Calculated properties

MACE-MPA-0 (machine-learned potential) run on Sr2CdO2Br2 (C2/m) finished: unit cell volume (14 atoms) = 337.5 Å³, volume per atom = 24.11 Å³
rVV10 run on millerite (NiS) (R3m) finished: unit cell volume (hexagonal axes, 18 atoms) = 257.6 Å³
BEEF-vdW run on Mo5La (P4/mmm) finished: unit-cell volume = 110.6 Å³, number of formula units Z = 1, volume per atom = 18.44 Å³
GGA-PBEsol run on tungstic oxide (P-421m) finished: cell volume (Z = 4) = 223.3 Å³, volume per atom = 13.95 Å³
r²SCAN run on GaNiZr (P-62m) finished: unit cell volume (9 atoms) = 139.9 Å³
r²SCAN run on Zn4Lu3Si2 (P-62m) finished: unit cell volume = 158.8 Å³, number of atoms in the cell = 9
HSE run on CrNi5 (Cmmm) (remark: doubtful) finished: cell volume V (12 atoms) = 141.3 Å³
r²SCAN run on NbRh3Sr8O16 (I-42m) finished: unit-cell volume (56 atoms) = 777.3 Å³